{"compound": "MgSe/MgS0.5625Te0.4375 on InP(110)", "method": "HSE06 + spin-orbit coupling", "CBO (MgS0.5625Te0.4375 − MgSe) [eV]": 0.217, "VBO (MgSe − MgS0.5625Te0.4375) [eV]": -0.933, "computed bandgap of MgSe [eV]": 3.533, "computed bandgap of MgS0.5625Te0.4375 [eV]": 2.817}
{"compound": "Al0.625Ga0.375As/GaAs0.75Sb0.25 on GaAs(001)", "method": "HSE06 + spin-orbit coupling", "CBO (GaAs0.75Sb0.25 − Al0.625Ga0.375As) [eV]": -0.264, "VBO (Al0.625Ga0.375As − GaAs0.75Sb0.25) [eV]": -0.750, "computed bandgap of Al0.625Ga0.375As [eV]": 1.955, "computed bandgap of GaAs0.75Sb0.25 [eV]": 0.941}
{"compound": "interface of In0.5Al0.5As0.5P0.5 with InP grown on InP(110)", "method": "HSE06 + spin-orbit coupling", "CBO (InP − In0.5Al0.5As0.5P0.5) [eV]": -0.335, "VBO (In0.5Al0.5As0.5P0.5 − InP) [eV]": 0.063, "computed bandgap of In0.5Al0.5As0.5P0.5 [eV]": 1.657, "computed bandgap of InP [eV]": 1.384}
{"compound": "interface of Al0.25Ga0.75As0.3125P0.6875 with InxAl1−xP (x = 0.125) grown on AlAs0.125P0.875(001)", "method": "HSE06 + spin-orbit coupling", "CBO (In0.125Al0.875P − Al0.25Ga0.75As0.3125P0.6875) [eV]": -0.410, "VBO (Al0.25Ga0.75As0.3125P0.6875 − In0.125Al0.875P) [eV]": 0.538, "computed bandgap of Al0.25Ga0.75As0.3125P0.6875 [eV]": 2.055, "computed bandgap of In0.125Al0.875P [eV]": 2.184}